{"compound": "RaBrF", "space_group": "P4/nmm, tetragonal", "method": "r²SCAN", "unit-cell volume [Å³]": 165.7, "number of formula units Z": 2, "volume per atom [Å³]": 27.61}
{"compound": "Ru2HfAl", "space_group": "P4/mmm", "method": "r²SCAN", "unit-cell volume (4 atoms) [Å³]": 60.48}
{"compound": "Y₃GeS₆", "space_group": "Cmc2₁, orthorhombic", "method": "r²SCAN", "unit-cell volume (Z = 4) [Å³]": 930.8}
{"compound": "MgAg₃Al₃", "space_group": "R-3, rhombohedral", "method": "r²SCAN", "unit-cell volume (hexagonal axes, 42 atoms) [Å³]": 793.0}
{"compound": "Li₂MnN₂", "space_group": "I-42d, tetragonal", "method": "r²SCAN", "unit-cell volume [Å³]": 202.0, "number of formula units Z": 4, "volume per atom [Å³]": 10.10}
{"compound": "La₂Ni₄PdSi₃", "space_group": "P-4m2, tetragonal", "method": "SevenNet-l3i5 (machine-learned potential)", "unit-cell volume (Z = 1) [Å³]": 162.9}
{"compound": "CdZn₃O₄", "space_group": "P-4m2, tetragonal", "method": "GGA-PBEsol", "unit-cell volume [Å³]": 102.6, "number of formula units Z": 1}
{"compound": "BaLaLuO₄", "space_group": "Pnma, orthorhombic", "method": "HSEsol", "unit-cell volume (Z = 4) [Å³]": 459.2}
{"compound": "LaCo₂SbAs", "space_group": "P4/nmm, tetragonal", "method": "r²SCAN", "unit-cell volume (Z = 2) [Å³]": 186.0}
{"compound": "cubic Laves phase CaIr₂", "method": "MACE-MPA-0 (machine-learned potential)", "unit-cell volume [Å³]": 436.1, "number of formula units Z": 8}
{"compound": "Sb", "space_group": "P6₃/mmc, hexagonal", "method": "rSCAN", "unit-cell volume (2 atoms) [Å³]": 54.34}
{"compound": "Th2RuSi3", "space_group": "Fmmm", "method": "GGA-PBE", "unit-cell volume [Å³]": 989.3, "number of formula units Z": 8}
{"compound": "Ga₅AlN₃Sb₃", "space_group": "Cm, monoclinic", "method": "GGA-PBEsol", "unit-cell volume [Å³]": 437.2, "number of formula units Z": 2}
{"compound": "Hf₂Fe₇", "space_group": "C2/m, monoclinic", "method": "r²SCAN", "unit-cell volume (18 atoms) [Å³]": 246.8}
{"compound": "Cu2RuO5", "space_group": "P1", "method": "HSE06", "unit-cell volume [Å³]": 168.2, "number of atoms in the cell": 16}
{"compound": "Mg2MnI6", "space_group": "P-31m", "method": "rVV10", "unit-cell volume (Z = 1) [Å³]": 308.2}